First-principles data

Formula, Symmetry, Functional, Result
V7Zn, R-3m, r²SCAN, shear modulus of elasticity 54.3 GPa; Young's modulus (Y) 144 GPa; transverse contraction ratio 0.32; density 6.55 g/cm^3; inverse volume compressibility 134 GPa; A_U 0.18
η-carbide Nb4Ni2C, -, r²SCAN, shear modulus of elasticity 97.3 GPa; Young's modulus (Y) 254 GPa; transverse contraction ratio 0.31; density 8.40 g/cm^3; inverse volume compressibility 220 GPa; A_U 0.00
Cu2WO4, P-1, r²SCAN, shear modulus of elasticity 25.1 GPa; Young's modulus (Y) 66.1 GPa; transverse contraction ratio 0.32; density 7.10 g/cm^3; inverse volume compressibility 44.1 GPa; A_U 2.7
Na5Nd4Ge4O16F, I-4, r²SCAN, shear modulus of elasticity 39.6 GPa; Young's modulus (Y) 104 GPa; transverse contraction ratio 0.31; density 5.06 g/cm^3; inverse volume compressibility 92.2 GPa; A_U 0.09
Zr3Co2Au, P4/mmm, r²SCAN, shear modulus of elasticity 50.5 GPa; Young's modulus (Y) 135 GPa; transverse contraction ratio 0.34; density 9.22 g/cm^3; inverse volume compressibility 136 GPa; A_U 0.07
Y2Ni2In, Cmmm, r²SCAN, shear modulus of elasticity 40 GPa; Young's modulus (Y) 103 GPa
Y3ZnPO3F2, P4/nmm, r²SCAN, shear modulus of elasticity 51 GPa; Young's modulus (Y) 133 GPa
Rh2PdZn4, I4/mmm, r²SCAN, shear modulus of elasticity 71.1 GPa; Young's modulus (Y) 185 GPa; transverse contraction ratio 0.30; density 9.16 g/cm^3; inverse volume compressibility 154 GPa; A_U 0.46
La4Ni2Pd5, P2/m, r²SCAN, shear modulus of elasticity 24.2 GPa; Young's modulus (Y) 66.4 GPa; transverse contraction ratio 0.37; density 8.46 g/cm^3; inverse volume compressibility 85.7 GPa; A_U 0.21
Er3CoSi3, C2/m, r²SCAN, shear modulus of elasticity 72.8 GPa; Young's modulus (Y) 177 GPa; transverse contraction ratio 0.22; density 8.07 g/cm^3; inverse volume compressibility 104 GPa; A_U 0.09
MgNiAl, Pnma, r²SCAN, shear modulus of elasticity 31.7 GPa; Young's modulus (Y) 85.5 GPa; transverse contraction ratio 0.35; density 4.05 g/cm^3; inverse volume compressibility 91.1 GPa; A_U 4.0
Mn3Se2S2, P-1, r²SCAN, shear modulus of elasticity 26.0 GPa; Young's modulus (Y) 66.5 GPa; transverse contraction ratio 0.28; density 4.66 g/cm^3; inverse volume compressibility 45.8 GPa; A_U 0.76
CdNi2TeO6, R3, r²SCAN, shear modulus of elasticity 63 GPa; Young's modulus (Y) 168 GPa
Ba3Fe2ZrO8, P-3m1, r2SCAN+U, shear modulus of elasticity 47.9 GPa; Young's modulus (Y) 124 GPa; transverse contraction ratio 0.29; density 5.50 g/cm^3; inverse volume compressibility 99.9 GPa; A_U 0.50
MgScGaS4, Imma, r²SCAN, shear modulus of elasticity 40.6 GPa; Young's modulus (Y) 105 GPa; transverse contraction ratio 0.29; density 3.15 g/cm^3; inverse volume compressibility 82.7 GPa; A_U 0.28
Ni3In7, Im-3m, r²SCAN, shear modulus of elasticity 48 GPa; Young's modulus (Y) 122 GPa
ScIr2SiB, I4mm, r²SCAN, shear modulus of elasticity 121 GPa; Young's modulus (Y) 307 GPa; transverse contraction ratio 0.27; density 11.3 g/cm^3; inverse volume compressibility 219 GPa; A_U 0.31
PdRhTeO6, P-31c, r²SCAN, shear modulus of elasticity 52.7 GPa; Young's modulus (Y) 142 GPa; transverse contraction ratio 0.35; density 7.06 g/cm^3; inverse volume compressibility 145 GPa
Ti6In2O, C2/m, r²SCAN, shear modulus of elasticity 58.0 GPa; Young's modulus (Y) 149 GPa; transverse contraction ratio 0.29; density 6.03 g/cm^3; inverse volume compressibility 117 GPa; A_U 0.99
KEuPO4, Pnma, r²SCAN, shear modulus of elasticity 30.8 GPa; Young's modulus (Y) 80.6 GPa; transverse contraction ratio 0.31; density 4.85 g/cm^3; inverse volume compressibility 70.2 GPa; A_U 1.2
Pd2AgB, R-3m, r²SCAN, shear modulus of elasticity 37.9 GPa; Young's modulus (Y) 104 GPa; transverse contraction ratio 0.37; density 9.79 g/cm^3; inverse volume compressibility 129 GPa; A_U 1.8
La3Bi2Se, P-3m1, r2SCAN+rVV10, shear modulus of elasticity 33 GPa; Young's modulus (Y) 84 GPa
Ni2Mo3O8, P63mc, r2SCAN+U, shear modulus of elasticity 62.0 GPa; Young's modulus (Y) 168 GPa; transverse contraction ratio 0.35; density 6.23 g/cm^3; inverse volume compressibility 188 GPa; A_U 2.4
Fe5Co6Al, Immm, r²SCAN, shear modulus of elasticity 121 GPa; Young's modulus (Y) 303 GPa